r2SCAN+rVV10 run on Cs6InAs3 in P21/m finished: cell volume = 780.8 Å³, number of atoms in the cell = 20
HSE06 hybrid DFT run on Sc₂AsSe in C2/m finished: cell volume = 162.7 Å³, number of formula units Z = 2, volume per atom = 20.34 Å³
r2SCAN meta-GGA run on Cu₂MgGeSe₄ in I4̄2m finished: cell volume (Z = 2) = 361.8 Å³
r2SCAN+rVV10 run on Ba₄Sb₂SiSe₁₁ in Cmc2₁ finished: cell volume (Z = 4) = 2120 Å³
DFT (PBE) run on ZrTiSi₂O₈ in P1 finished: cell volume (12 atoms) = 261.1 Å³, volume per atom = 21.76 Å³
DFT (PBE) run on tetragonal barium peroxide in I4/mmm finished: cell volume = 101.7 Å³, number of atoms in the cell = 6
DFT-LDA run on bcc bismuth finished: cell volume (2 atoms) = 58.48 Å³
PBE+U run on Na₂LiVO₃ in Pnnm finished: cell volume = 378.8 Å³, number of formula units Z = 4
PET-OMat-S (machine-learned potential) run on Ta4WMo3N8 in C2/m finished: cell volume = 335.3 Å³, number of atoms in the cell = 32, volume per atom = 10.48 Å³
vdW-DF3-opt2 run on CsCuZrS₃ in Cmcm finished: cell volume (Z = 4) = 560.9 Å³
r2SCAN meta-GGA run on TiAlMo5 in Fmm2 finished: cell volume = 436.3 Å³, number of atoms in the cell = 28
DFT (PBEsol) run on trigonal tellurium in P3₂21 finished: cell volume (3 atoms) = 95.13 Å³